Simulation summary

LaBi2CuO4Br2 in I-4m2 was studied in hybrid DFT (HSE06), where its formation energy equals -1.67 eV/atom.

NbPd6Au5 in Cmmm was studied in DFT (r2SCAN), where its width of hyperbolic range equals 0.00 eV and its mean interband ε2 from 800 to 2500 nm equals 45.

A neutral Ba vacancy in BaPt5 in P6/mmm (Ba-rich) was studied in DFT (r2SCAN), where its formation energy equals 5.24 eV.

Within DFT (r2SCAN), Pd3PtB in Imma is found to have a permittivity at 633 nm (ε1) of -8.7 and a permittivity at 633 nm (ε2) of 17.